With DFT-PBE, we obtain for Nb2SrBaO6 in No. 123 a cell volume (10 atoms) of 136.8 Å³.
With DFT-r2SCAN, we obtain for HgTi3C2 in No. 194 a cell volume (12 atoms) of 158.3 Å³.
With DFT-r2SCAN, we obtain for HgEu3O in No. 221 a cell volume of 124.4 Å³ and a number of formula units Z of 1.
Calculations on Ti3SiC2 MAX phase with DFT-r2SCAN yield a cell volume of 144.1 Å³, a number of formula units Z of 2 and a volume per atom of 12.01 Å³.
Calculations on Zr2HfN3 in No. 164 with DFT-PBE yield a cell volume of 72.18 Å³, a number of formula units Z of 1 and a volume per atom of 12.03 Å³.
With DFT-HSE06, we obtain for Mo5RuPtAl in Pmm2 a cell volume (8 atoms) of 119.1 Å³.
With PET-OMat-S (machine-learned potential), we obtain for Cd2Pd2Sr2Ba in No. 15 a cell volume (28 atoms) of 872.2 Å³ and a volume per atom of 31.15 Å³.
With rev-vdW-DF2, we obtain for SnTaTe4 in No. 10 a cell volume of 190.8 Å³ and a number of atoms in the cell of 6.